Simulation summary

Mo(110)/Ta-terminated Ta2N(10−11) (ε-Fe2N type) stack
functional: r²SCAN+rVV10
ideal work of separation: 4.85 J/m2
adhesion energy Wad (capped at twice the metal's surface energy): 4.85 J/m2
angle of contact: 64 degrees
interfacial distance: 1.86 angstrom

hexagonal Y5Ge3(0001)/orthorhombic Cu3Al(001) interface
functional: r²SCAN+rVV10
ideal work of separation: 2.41 J/m2
shortest interatomic distance across the interface: 2.39 angstrom
interfacial contact potential: -1.08 eV

tetragonal Sn(100)/cubic SrMg(110) interface
functional: r²SCAN+rVV10
ideal work of separation: 1.45 J/m2
shortest interatomic distance across the interface: 2.98 angstrom
interfacial contact potential: 1.13 eV

Sb(0001) on MgWO4(−111) (wolframite structure)
functional: r²SCAN+rVV10
remark: this method failed a lab check: a work of adhesion's change between two substrates
ideal work of separation: 0.28 J/m2
adhesion energy Wad (capped at twice the metal's surface energy): 0.28 J/m2
angle of contact: 95 degrees

I4/mcm V5Si3(110) on Pnma Co2Si(101)
functional: r²SCAN+rVV10
ideal work of separation: 5.15 J/m2
shortest interatomic distance across the interface: 2.23 angstrom
interfacial contact potential: -0.763 eV

hexagonal CdBr2(0001) [4H polytype]/cubic ThO2(111) interface
functional: r²SCAN+rVV10
ideal work of separation: 0.37 J/m2
shortest interatomic distance across the interface: 3.48 angstrom
interfacial dipole: -0.42 eV

rhombohedral InSe(0001)/tetragonal TaBO4(110) interface
functional: r²SCAN+rVV10
ideal work of separation: 0.21 J/m2
shortest interatomic distance across the interface: 3.20 angstrom
interfacial dipole: 0.12 eV

tetragonal TaO2(100)/hexagonal GaN(11-20) interface
functional: r²SCAN+rVV10
remark: this method failed a lab check: work of separation
ideal work of separation: 2.13 J/m2

2L-CrCu2Se4
functional: r²SCAN+rVV10
remark: this method failed a lab check: work of separation
W_sep: 0.355 J/m2

P63/mmc BN(0001) on Pnma SnS(100)
functional: r²SCAN+rVV10
ideal work of separation: 0.319 J/m2
shortest interatomic distance across the interface: 3.50 angstrom
interfacial dipole: -0.286 eV

tetragonal AgLaOS(001)/trigonal La2O3(0001) interface
functional: r²SCAN+rVV10
ideal work of separation: 0.808 J/m2
shortest interatomic distance across the interface: 2.24 angstrom

tetragonal NbPd3(112)/orthorhombic InGaN2(010) [wurtzite (10-10)] interface
functional: r²SCAN+rVV10
remark: this method failed a lab check: work of separation
ideal work of separation: 3.25 J/m2

rhombohedral LaCuO3(10-14)/cubic SiC2N4(110) interface
functional: r²SCAN+rVV10
remark: this method failed a lab check: work of separation
ideal work of separation: 0.71 J/m2

Fm-3m Co(100) on P42/nmc ZrO2(001)
functional: r²SCAN+rVV10
remark: this method failed a lab check: work of separation
ideal work of separation: 1.66 J/m2

cubic BaSe(100)/cubic GaSb(110) interface
functional: r²SCAN+rVV10
ideal work of separation: 0.305 J/m2
shortest interatomic distance across the interface: 2.50 angstrom
interfacial dipole: -1.15 eV

Pd(001) on WO3(001) (monoclinic tungsten trioxide structure)
functional: r²SCAN+rVV10
remark: this method failed a lab check: a work of adhesion's change between two substrates
ideal work of separation: 0.710 J/m2
adhesion energy Wad (capped at twice the metal's surface energy): 0.709 J/m2
angle of contact: 131 degrees

orthorhombic CaSO4(100)/tetragonal SnO2(110) interface
functional: r²SCAN+rVV10
ideal work of separation: 0.564 J/m2
shortest interatomic distance across the interface: 2.26 angstrom
interfacial dipole: -0.682 eV

cubic ZnGa2O4(111)/orthorhombic BiNbO4(010) interface
functional: r²SCAN+rVV10
ideal work of separation: 2.32 J/m2
shortest interatomic distance across the interface: 1.76 angstrom
interfacial dipole: 0.24 eV

R-3m NaHoS2(0001) on R-3m YOF(0001)
functional: r²SCAN+rVV10
ideal work of separation: 0.45 J/m2
shortest interatomic distance across the interface: 2.44 angstrom
interfacial dipole: -0.96 eV

orthorhombic Bi2TeO6(010)/cubic GaP(100) interface
functional: r²SCAN+rVV10
ideal work of separation: 1.87 J/m2
shortest interatomic distance across the interface: 1.58 angstrom
interfacial dipole: 2.01 eV

cubic PdAs2(110)/hexagonal NiAs(10-10) interface
functional: r²SCAN+rVV10
ideal work of separation: 1.52 J/m2
shortest interatomic distance across the interface: 2.36 angstrom
interfacial contact potential: -0.39 eV

rhombohedral BaTiO3(11-20)/tetragonal CuInSe2(110) interface
functional: r²SCAN+rVV10
ideal work of separation: 1.05 J/m2
shortest interatomic distance across the interface: 2.25 angstrom
interfacial dipole: -1.31 eV

tetragonal Ba2PbO4(001)/cubic AlAs(110) interface
functional: r²SCAN+rVV10
ideal work of separation: 0.953 J/m2
shortest interatomic distance across the interface: 1.71 angstrom
interfacial dipole: -2.96 eV

V(110) on ZrN(110) (rock salt structure)
functional: r²SCAN+rVV10
ideal work of separation: 4.33 J/m2
adhesion energy Wad (capped at twice the metal's surface energy): 4.33 J/m2
angle of contact: 61 degrees
interfacial distance: 1.88 angstrom

Ru(0001)/Ga2O3(0001) (corundum structure) stack
functional: r²SCAN+rVV10
remark: this method failed a lab check: a work of adhesion's change between two substrates
ideal work of separation: 1.65 J/m2
adhesion energy Wad (capped at twice the metal's surface energy): 1.65 J/m2
angle of contact: 119 degrees

Pnma MgB4(101) on Fmmm Rb2P3(011)
functional: r²SCAN+rVV10
ideal work of separation: 1.03 J/m2
shortest interatomic distance across the interface: 1.99 angstrom
interfacial dipole: 1.07 eV

P6/mmm NbAu2(11-20) on Pnma CoB(210), fit 2
functional: r²SCAN+rVV10
ideal work of separation: 3.90 J/m2
shortest interatomic distance across the interface: 2.17 angstrom
interfacial contact potential: -0.384 eV

Cmcm SnSe(010) on P63/mmc MoSe2(0001)
functional: r²SCAN+rVV10
ideal work of separation: 0.446 J/m2
shortest interatomic distance across the interface: 3.47 angstrom
interfacial dipole: -0.225 eV

tetragonal AlInAs2(112) [zincblende (110)]/rhombohedral AlF3(10-14) interface
functional: r²SCAN+rVV10
ideal work of separation: 0.858 J/m2
shortest interatomic distance across the interface: 1.82 angstrom
interfacial dipole: -1.58 eV

cubic SnF3(111)/cubic K2PtCl6(111) interface
functional: r²SCAN+rVV10
ideal work of separation: 0.259 J/m2
shortest interatomic distance across the interface: 2.53 angstrom
interfacial dipole: 0.560 eV

P-3m1 Ge2Sb2Te5(0001) on F-43m VFeSb(110)
functional: r²SCAN+rVV10
ideal work of separation: 1.18 J/m2
shortest interatomic distance across the interface: 2.47 angstrom
interfacial dipole: 0.27 eV

Pm-3m SmRh(110) on Pmn21 WTe2(001)
functional: r²SCAN+rVV10
ideal work of separation: 1.24 J/m2
shortest interatomic distance across the interface: 2.66 angstrom
interfacial contact potential: -1.30 eV